First-principles data

Formula & Space group & System & Theory & Median mean free path of heat carriers [nm] & v$_{median}$ of heat-carrying phonons [km/s] & Median relaxation time τ of the heat carriers [ps] \\
\hline
Sr$_{4}$Cu$_{2}$O$_{7}$ & P2$_{1}$/c, #14 & at 600 kelvin & r²SCAN & 15 & 3.2 & 4.1 \\
Ge$_{2}$P$_{2}$S$_{6}$ & P2$_{1}$/c, #14 & at 300 kelvin & r²SCAN & 34 & 2.2 & 15 \\
SrFe$_{3}$(P$_{2}$O$_{7}$)$_{2}$ & P2$_{1}$/c, #14 & at 300 kelvin & r²SCAN+U & 26 & 3.1 & 7.3 \\
MgGaAlTe$_{4}$ & I$\bar{4}$, #82 & at 600 kelvin & r²SCAN+rVV10 & 40 & 1.8 & 20 \\
FeB-type HfSi & Pnma & at 600 K & r²SCAN & 73 & 2.6 & 30 \\
Er$_{2}$SiO$_{4}$Se & Pbcm, #57 & at 300 kelvin & r²SCAN & 16 & 2.2 & 7.6 \\
cristobalite-type BPO4 & I-4 & at 600 K & r²SCAN & 17 & 5.3 & 3.2 \\
CsNaSe & P4/nmm, #129 & at 300 kelvin & r²SCAN+rVV10 & 21 & 1.5 & 11 \\
BaPt$_{2}$S$_{3}$ & P4$_{1}$2$_{1}$2, #92 & at 300 kelvin & r²SCAN & 7.8 & 1.4 & 4.9 \\
CuF3 & R-3c & at 600 K & r²SCAN & 11 & 3.2 & 3.3 \\
β-NaFeO2-type magnesium tin nitride & - & at 300 kelvin & r²SCAN & 400 & 3.4 & 100 \\
CaGd$_{2}$O$_{4}$ & Fd$\bar{3}$m, #227 & at 600 kelvin & r²SCAN & 65 & 2.6 & 22 \\
FeIn2O4 & I41/amd & at 600 K & r²SCAN+U & 46 & 3.0 & 13 \\
BiSc(BO$_{3}$)$_{2}$ & R$\bar{3}$, #148 & at 300 kelvin & r²SCAN & 16 & 2.7 & 6.3 \\
SrSb$_{2}$O$_{4}$ & C2/m, #12 & at 300 kelvin & r²SCAN+rVV10 & 23 & 2.2 & 9.4 \\
Mg$_{6}$ZnVO$_{8}$ & P4/mmm, #123 & at 300 kelvin & r²SCAN+U & 140 & 5.1 & 31 \\
Bi2SiO5 & Cmc21 & at 300 K & r²SCAN & 4.1 & 2.4 & 1.1 \\
LaPdSbO$_{6}$ & P312, #149 & at 600 kelvin & r²SCAN & 14 & 2.6 & 5.7 \\
rhombohedral LaAlO3 & R-3c & at 300 K & r²SCAN & 4.1 & 3.7 & 1.1 \\
Al$_{3}$AsSe$_{3}$ & Cm, #8 & at 300 kelvin & r²SCAN+rVV10 & 65 & 2.2 & 29 \\
RbCu$_{3}$Se$_{2}$ & P$\bar{3}$m1, #164 & at 300 kelvin & r²SCAN+rVV10 & 7.3 & 1.8 & 4.4 \\
Bi$_{6}$WO$_{12}$ & R$\bar{3}$, #148 & at 300 kelvin & r²SCAN+rVV10 & 16 & 2.1 & 7.6 \\
LaAlIrO$_{6}$ & P$\bar{3}$1c, #163 & at 600 kelvin & r²SCAN & 8.0 & 2.7 & 3.3 \\
KNbS$_{2}$ & P6$_{3}$/mmc, #194 & at 300 kelvin & r²SCAN & 43 & 2.9 & 14 \\